Calculations on amorphous Sn25.7Ge7.7O66.7 with r²SCAN+rVV10 (remark: a learned potential made the glass) yield a glass-limit thermal conductivity at 300 K from Cahill's formula of 0.94 W/m·K, a Cahill-Pohl lower limit to the thermal conductivity at high T of 1.1 W/m·K, a longitudinal wave velocity of 5.08 km/s and a transverse sound velocity of 2.64 km/s.
With r²SCAN+U+rVV10, we obtain for Rb3V2Cl9 (No. 194) a valence-band effective DOS at 300 K of 2.1e+20 cm^-3, an energy offset ΔE to the next same-spin valence band of 0.00 eV and an E_VBM − E_VBM(opposite spin) of 1.07 eV.
Calculations on CmTc2O8 (No. 225) with r2SCAN yield a magnitude of the Cm spin magnetic moment with spin-orbit coupling of 6.28 μ_B and a total spin moment (SOC included) of 6.31 μB per formula unit.
With r²SCAN+U, we obtain for LuTi7V16O32 (No. 121) a crystal density of 4.88 g cm⁻³, an energy relative to competing phases of 13 meV atom⁻¹ and a total density of states (TDOS) at E_F of 0.16 per eV per atom.
With r²SCAN+U shifted to the HSE06 gap, we obtain for vanadium(IV) oxyfluoride (No. 1) a refractive index at 589 nm nearly normal to the ab plane of 1.66, a n (λ = 589 nm, E at 44° to b) of 1.81 and a real part of the refractive index at 589 nm with the electric field 44° off the a axis of 2.14.
Calculations on PrCd (110)/Si (110) with r²SCAN+rVV10 yield a smallest cross-interface atomic separation of 2.85 Å and an interface dipole potential of -1.40 eV.
Calculations on Ba6CmO8 (No. 225) with r2SCAN yield a depth of the other spin channel's band edge below the valence band maximum of 0.73 eV and an absolute difference between majority- and minority-spin CBM energies of 2.07 eV.
Calculations on K3Na2AgF9 (C2/m) with r2SCAN yield a J_s of 0.051 T and a spin polarisation at the Fermi level of 100 %.